When Sn2PtSe3S3 in P1 is calculated with rVV10, the unit cell volume is 217.3 Å³, the number of atoms in the cell is 9 and the volume per atom is 24.14 Å³.
When PdPtSn2S8 in P-1, #2 is calculated with PET-OMAD-S+D3(BJ) (machine-learned potential), the unit cell volume (Z = 1) is 228.4 Å³.
When Sr3LaIn4 in P4/mmm, #123 is calculated with r2SCAN, the conventional cell volume (Z = 1) is 262.3 Å³.
We ran PET-OMat-S+D3(BJ) (machine-learned potential) on AsH in Ama2, #40 (remark: doubtful: it relaxed to a cell whose proportions differ from the given one's by over 8%) and found that its unit cell volume is 124.8 Å³ and its number of atoms in the cell is 8.
When L10 NiPt in P4/mmm, #123 is calculated with r2SCAN, the unit cell volume is 26.24 Å³, the number of atoms in the cell is 2 and the volume per atom is 13.12 Å³.
When Hg2Zn2S3Se in P3m1, #156 is calculated with Stillinger-Weber (force field), the unit cell volume is 184.1 Å³ and the number of formula units Z is 1.
When rock-salt RaSe in Fm-3m is calculated with r2SCAN, the volume of the conventional unit cell is 321.0 Å³ and the number of formula units Z is 4.
We ran r2SCAN on Ni5Sb4O15 in P-3, #147 and found that its unit-cell volume is 507.4 Å³ and its number of atoms in the cell is 48.
When delafossite PdCoO2 in R-3m is calculated with N12, the unit cell volume (hexagonal axes) is 121.4 Å³, the number of atoms in the cell is 12 and the volume per atom is 10.12 Å³.
When HfFe4Au in F-43m is calculated with SCAN+rVV10, the unit cell volume (24 atoms) is 322.8 Å³.
We ran LDA on Al4PN3 in P-43m, #215 and found that its cell volume V (8 atoms) is 98.24 Å³ and its volume per atom is 12.28 Å³.
We ran r2SCAN on AgInSnSe2S2 in Imma and found that its unit cell volume (28 atoms) is 679.3 Å³.
When Cd2OS in Cm is calculated with r2SCAN, the unit cell volume (16 atoms) is 321.6 Å³.
We ran r2SCAN on Pd2Tl2Pb13 in I4/m, #87 and found that its volume of the unit cell (34 atoms) is 987.7 Å³ and its volume per atom is 29.05 Å³.
We ran r2SCAN on TiNb4 in I4/m, #87 and found that its unit cell volume is 178.0 Å³ and its number of formula units Z is 2.
When Sc6AlSnC2 in Fm-3m, #225 is calculated with LDA, the unit cell volume (40 atoms) is 693.7 Å³.